We ran r2SCAN meta-GGA on Ru2B (P63/mmc) and found that its magnetic moment is 0.00 μB/formula unit.